Calculated properties

Formula; Space group; Case; Theory; Result
ordered K₀.₅Li₀.₅MnSi₂O₆; C2/m; 600 K; r2SCAN+U; "median vg of heat-carrying phonons along the direction of lowest κ 2.0 km s⁻¹; κ-weighted median phonon lifetime for transport along the least conductive direction 4.2 ps"
indium(II) sulfide; R3m; 600 K; r2SCAN+rVV10; "median vg (heat carriers, highest-κ direction) 1.6 km s⁻¹; median heat-carrier lifetime in the most thermally conductive direction 15 ps"